Computed values

We ran DFT-r2SCAN on the (331) surface of CsCrN₂ (Fd3̄m) and found that its work function Φ is 1.98 eV.